DFT results

ordered Hf₀.₅Zr₀.₅O₂ (space group Pc), Mg–Y defect pair (Mg_Hf–Y_Hf), an ordered alloy / HSE06 (remark: Mg_Hf–Y_Hf can rearrange into a lower defect) / net magnetic moment of the defect with charge 0 1 Bohr magnetons / net magnetic moment of the defect with charge -1 0 Bohr magnetons
monoclinic zirconium dioxide, C–H defect pair (C_O–Hᵢ) / HSE06 / net magnetic moment of the defect with charge +3 0 Bohr magnetons / net magnetic moment of the defect with charge +1 0 Bohr magnetons / net magnetic moment of the defect with charge -1 0 Bohr magnetons / net magnetic moment of the defect with charge -3 0 Bohr magnetons
HfO2 (space group Pca21), Mg on Hf's site next to Ta on Hf's site / HSE06 (remark: the host may rearrange around Mg_Hf–Ta_Hf(+1)) / net magnetic moment of the defect with charge +1 0 Bohr magnetons
wurtzite BeO (space group P63mc), O vacancy / HSE06 / net magnetic moment of the defect with charge +2 0 Bohr magnetons / net magnetic moment of the defect with charge +1 1 Bohr magnetons / net magnetic moment of the defect with charge 0 0 Bohr magnetons / net magnetic moment of the defect with charge -2 0 Bohr magnetons
diamond (carbon), Mg–N defect pair (Mg_C–N_C) / HSE06 / net magnetic moment of the defect with charge +1 2 Bohr magnetons / net magnetic moment of the defect with charge 0 1 Bohr magnetons / net magnetic moment of the defect with charge -1 0 Bohr magnetons
argutite (germania), Sb–H defect pair (Sb_Ge–Hᵢ) / HSE06 / net magnetic moment of the defect with charge +2 0 Bohr magnetons
cubic indium(III) oxide, C–F defect pair (C_O–Fᵢ) / HSE06 (remark: C_O–F_i(+2) can rearrange into a lower defect) / net magnetic moment of the defect with charge +2 1 Bohr magnetons
ZB gallium(III) arsenide, S–H defect pair (S_As–Hᵢ) / HSE06 / net magnetic moment of the defect with charge +2 0 Bohr magnetons / net magnetic moment of the defect with charge 0 0 Bohr magnetons